Crystal	Space group	Case	Method	Remark	Surface energy γ [J/m²]	experiment
Ti₅Si₂P₂	Cmce, no. 64	(001) slab, outermost layer 2 Ti, subsurface Si	r2SCAN	-	2.0	-
ZnMoO4	P2/c	(110) surface, 3.6 Å film	LDA	doubtful: it includes the strain energy of another functional's geometry	0.9	-
YAu2Zn3	P6/mmm	(11-20) surface	r2SCAN	-	1.2	-
LaRhSn₂	Cmcm, no. 63	(001) slab, outermost layer half a plane of LaSn₂, subsurface Sn	r2SCAN	-	1.2	-
AuBi2	P-3m1	(0001) surface	r²SCAN+rVV10	-	0.5	-
SrMg₅Pd₂	Immm, no. 71	(010) slab, 12.2 Å film	mBEEF	doubtful: it includes the strain energy of another functional's geometry	0.8	-
Cu2Al	Cmcm	(021) surface	r2SCAN	-	1.6	-
CsSnBi	P4̄m2, no. 115	(110) slab	r2SCAN	-	0.2	-
Ag₃AuS₂	R32, no. 155	(101̄1) slab, outermost layer Ag, subsurface S	r2SCAN	-	0.4	-
CoCuSn2	P-6m2	(11-20) surface, 6.0 Å film	HSE06	doubtful: it includes the strain energy of another functional's geometry	0.6	-
Pd8Ga2Ge	Immm	(001) surface, 11.4 Å film	r²SCAN+SOC	doubtful: it includes the strain energy of another functional's geometry	1.5	-
Ti₃Mo₅Rh₂	P4/mmm, no. 123	(105) slab	r2SCAN	-	2.6	-
SrPdAl₆	P4/mmm, no. 123	(201) slab	r2SCAN	-	1.2	-
YReFe₁₁	Imm2, no. 44	(101) slab	r2SCAN	-	2.2	-
Li₃V₂Sb₄	P6₃/mmc, no. 194	(101̄0) slab	PBEsol	-	0.9	-
Nb₇C₆	C2/m, no. 12	(102) slab	r2SCAN	-	1.9	-
lithium peroxide	Pnma, no. 62	(110) slab, 7.9 Å film	r²SCAN+rVV10	-	1.1	-
Cr₂InCl₆	P3̄1m, no. 162	(112̄0) slab, 9.3 Å film	SevenNet-0 (machine-learned potential)	-	0.2	-
Zn₂Co₃ReAsS₇	P4̄3m, no. 215	(110) slab, no spin	r2SCAN	may be polar	1.0	-
CoNiAl₃	Imm2, no. 44	(010) slab, 5.5 Å film	MACE-MPA-0 (machine-learned potential)	-	1.7	-
Sc₃PtGe₃	C2/m, no. 12	(101̄) slab	r2SCAN	-	1.4	-
FeCoNi₃	I4mm, no. 107	(110) slab, 5.2 Å film	PET-OMat-S (machine-learned potential)	-	2.5	-
PrNb2Ir2	I4/mmm	(103) surface	r2SCAN	-	1.8	-
indium phosphide	P4₂/mnm, no. 136	(001) slab, 6.2 Å film	Vashishta (force field)	-	0.5	InP (F-43m): surface energy = 0.86 J/m² (single crystal, (110) face, indentation bend fracture)